First-principles data

LiCa2NiN2 (No. 47), wavelength: 5000, thickness: 10 by DFT (r2SCAN) → lowest of the three principal plasma energies 0.05 eV, median-to-maximum ratio of the plasma frequencies along the three principal axes 0.50, 5000 nm reflectivity 69 %, plasmonic quality factor −ε_1/ε_2 at 5000 nm 1.96, lightness L* 53, colour coordinate a* 2
In6SnS8 (No. 225) by r²SCAN+rVV10 → lowest of the three principal plasma energies 5.05 eV, median-to-maximum ratio of the plasma frequencies along the three principal axes 1, α_sol (flat surface) 42 %, visible light transmittance of a film 10 nm thick 91 %, plasmonic quality factor −ε_1/ε_2 at 633 nm 0.76, 633 nm reflectivity 39 %
Mo4C15O4N3Cl8 (Amm2), wavelength: 633, thickness: 10 by DFT (r2SCAN) → lowest of the three principal plasma energies 0.20 eV, median-to-maximum ratio of the plasma frequencies along the three principal axes 0.47, width of the transparency window above the lowest plasmon 0.50 eV, 633 nm reflectivity 36 %, plasmonic quality factor −ε_1/ε_2 at 633 nm 0.82, lightness L* 67
Na2TlW2Mo2O12 (No. 134), wavelength: 555, thickness: 200 by DFT (PBEsol) → lowest of the three principal plasma energies 4.79 eV, median-to-maximum ratio of the plasma frequencies along the three principal axes 1, width of the transparency window above the lowest plasmon 0.00 eV, 555 nm reflectivity 8 %, plasmonic quality factor −ε_1/ε_2 at 555 nm 0.00, lightness L* 35